DFT results

[SevenNet-0 (machine-learned potential)] VFeCoGa [F-43m, cubic], (001) plane strained biaxially by +0.8%: lowest optical phonon at the zone centre (negative if imaginary) = 56.96 cm⁻¹